We ran r²SCAN on CaLaNi₁₀ (space group Pmmm) and found that its number of electrons in occupied 5d states per La atom is 2.6, its normalized first moment of the occupied La 5d projected density of states about EF is -2.92 eV, its number of electrons in occupied 4f states per La atom is 0.3, its normalized first moment of the occupied La 4f projected density of states about EF is -1.83 eV, its number of electrons in occupied 3d states per Ni atom is 8.9 and its normalized first moment of the occupied Ni 3d projected density of states about EF is -1.88 eV.
When NiSbF (space group Pmn2₁) is calculated with r²SCAN, the number of electrons in occupied 2p states per F atom is 5.7 and the normalized first moment of the occupied F 2p projected density of states about EF is -5.81 eV.
When Pd3Pt2Zn (space group Cmmm) is calculated with r²SCAN, the number of electrons in occupied 4d states per Pd atom is 9.3, the normalized first moment of the occupied Pd 4d projected density of states about EF is -2.79 eV, the number of electrons in occupied 5d states per Pt atom is 9.1, the normalized first moment of the occupied Pt 5d projected density of states about EF is -2.94 eV, the number of electrons in occupied 3d states per Zn atom is 10 and the normalized first moment of the occupied Zn 3d projected density of states about EF is -7.02 eV.
We ran r²SCAN on Ti₃V₂Al₃ (space group Immm) and found that its number of electrons in occupied 3d states per Ti atom is 3.0, its normalized first moment of the occupied Ti 3d projected density of states about EF is -1.55 eV, its number of electrons in occupied 3d states per V atom is 3.9, its normalized first moment of the occupied V 3d projected density of states about EF is -1.26 eV, its number of electrons in occupied 3p states per Al atom is 2.5 and its normalized first moment of the occupied Al 3p projected density of states about EF is -2.79 eV.
When Ca₂InAlSe₅ (space group Cmc2₁) is calculated with r2SCAN+rVV10, the number of electrons in occupied 5s states per In atom is 1.0, the barycentre of the filled part of the In 5s band referenced to the valence band edge Ev is -5.65 eV, the number of electrons in occupied 5p states per In atom is 1.6, the number of electrons in occupied 3p states per Al atom is 1.7, the number of electrons in occupied 4p states per Se atom is 4.9 and the barycentre of the filled part of the Se 4p band referenced to the valence band edge Ev is -1.97 eV.
We ran r2SCAN+rVV10 on TlGaPaCl6 (space group P-31c) and found that its number of electrons in occupied 6d states per Pa atom is 2.1, its number of electrons in occupied 5f states per Pa atom is 1.8, its barycentre of the filled part of the Pa 5f band referenced to the valence band edge Ev is -1.54 eV, its number of electrons in occupied 3p states per Cl atom is 5.3 and its barycentre of the filled part of the Cl 3p band referenced to the valence band edge Ev is -4.15 eV.
We ran r2SCAN+rVV10 on K₂SmBiSe₄ (space group P2/m) and found that its number of electrons in occupied 3p states per K atom is 6.0, its barycentre of the filled part of the K 3p band referenced to the valence band edge Ev is -13.10 eV, its number of electrons in occupied 5d states per Sm atom is 1.8, its number of electrons in occupied 6s states per Bi atom is 2.0, its barycentre of the filled part of the Bi 6s band referenced to the valence band edge Ev is -9.68 eV and its number of electrons in occupied 6p states per Bi atom is 2.2.
When ZnScMo₃O₈ (space group Cc) is calculated with r2SCAN+U, the number of electrons in occupied 3d states per Zn atom is 9.9, the barycentre of the filled part of the Zn 3d band referenced to the valence band edge Ev is -5.75 eV, the number of electrons in occupied 3d states per Sc atom is 1.1, the barycentre of the filled part of the Sc 3d band referenced to the valence band edge Ev is -4.43 eV, the number of electrons in occupied 4d states per Mo atom is 3.9 and the barycentre of the filled part of the Mo 4d band referenced to the valence band edge Ev is -3.48 eV.
We ran r2SCAN+U on Mn₂P₄O₁₃ (space group C222₁) and found that its number of electrons in occupied 3d states per Mn atom is 4.8, its barycentre of the filled part of the Mn 3d band referenced to the valence band edge Ev is -3.42 eV, its number of electrons in occupied 3p states per P atom is 1.1, its barycentre of the filled part of the P 3p band referenced to the valence band edge Ev is -6.00 eV, its number of electrons in occupied 2p states per O atom is 5.0 and its barycentre of the filled part of the O 2p band referenced to the valence band edge Ev is -3.43 eV.
When LaMn₂Rh₃ (space group P6/mmm) is calculated with r²SCAN, the number of electrons in occupied 5d states per La atom is 2.2, the normalized first moment of the occupied La 5d projected density of states about EF is -2.57 eV, the number of electrons in occupied 4f states per La atom is 0.2, the normalized first moment of the occupied La 4f projected density of states about EF is -1.86 eV, the number of electrons in occupied 3d states per Mn atom is 5.5 and the normalized first moment of the occupied Mn 3d projected density of states about EF is -3.09 eV.
When Zr₂Ni₂In (space group Cmmm) is calculated with r²SCAN, the number of electrons in occupied 5p states per In atom is 2.4 and the normalized first moment of the occupied In 5p projected density of states about EF is -2.57 eV.
We ran r²SCAN on potassium metaplumbate (space group P6₃/mcm) and found that its number of electrons in occupied 3p states per K atom is 5.9, its barycentre of the filled part of the K 3p band referenced to the valence band edge Ev is -11.78 eV, its number of electrons in occupied 6s states per Pb atom is 1.0, its barycentre of the filled part of the Pb 6s band referenced to the valence band edge Ev is -6.13 eV, its number of electrons in occupied 6p states per Pb atom is 1.0 and its barycentre of the filled part of the Pb 6p band referenced to the valence band edge Ev is -2.35 eV.
When Ti₆IrSb (space group Pm3̄) is calculated with r²SCAN, the number of electrons in occupied 3d states per Ti atom is 3.0, the normalized first moment of the occupied Ti 3d projected density of states about EF is -1.28 eV, the number of electrons in occupied 5d states per Ir atom is 7.9, the normalized first moment of the occupied Ir 5d projected density of states about EF is -3.00 eV, the number of electrons in occupied 5s states per Sb atom is 1.5 and the normalized first moment of the occupied Sb 5s projected density of states about EF is -10.73 eV.
We ran r2SCAN+U on CsCdMoF₆ (space group Imma) and found that its number of electrons in occupied 2p states per F atom is 5.7 and its barycentre of the filled part of the F 2p band referenced to the valence band edge Ev is -4.16 eV.
We ran r²SCAN on ordered CuSe₀.₂₅S₀.₇₅ (space group Pmn2₁) and found that its number of electrons in occupied 3d states per Cu atom is 9.5, its normalized first moment of the occupied Cu 3d projected density of states about EF is -2.70 eV, its number of electrons in occupied 4p states per Se atom is 4.7, its normalized first moment of the occupied Se 4p projected density of states about EF is -3.06 eV, its number of electrons in occupied 3p states per S atom is 4.8 and its normalized first moment of the occupied S 3p projected density of states about EF is -3.55 eV.
When HfTi₃C₂As₂ (space group P3m1) is calculated with r²SCAN, the number of electrons in occupied 5d states per Hf atom is 3.0, the number of electrons in occupied 3d states per Ti atom is 2.8, the normalized first moment of the occupied Ti 3d projected density of states about EF is -2.53 eV, the number of electrons in occupied 2p states per C atom is 3.4, the normalized first moment of the occupied C 2p projected density of states about EF is -3.32 eV and the number of electrons in occupied 4s states per As atom is 1.6.